Simulation summary

At the r²SCAN level, Cu2Cr3GeS8 (space group R-3m) (remark: metallic, and in good metals electrons carry most of the heat) shows a ratio of bulk to shear moduli (K/G) of 2.26, a longitudinal sound velocity vL of 6.03 km/s, a shear wave velocity of 3.18 km/s, an average elastic wave velocity vm of 3.56 km/s, a Debye characteristic temperature of 410 K and a κph,min of 1.0 W/m·K. According to r²SCAN, the (111) facet of Mg3Ru2 (space group P4_132) (3 Mg termination above 3 Ru) has a work function Φ of 3.98 eV. At the HSE06 level, the (10-10) facet of Y3NiIn2Ga3 (space group P-62m) (film 6.1 angstroms in thickness) (remark: doubtful: it includes the strain energy of another functional's geometry) shows an E_surf of 1.04 J m-2. At the r2SCAN+rVV10 level, Cu2MoS4 (space group P-42m) (at 600 kelvin) shows a median speed of the phonons responsible for heat conduction along the easiest heat-flow direction of 2.2 km/s and a median heat-carrier lifetime in the most thermally conductive direction of 7.0 ps.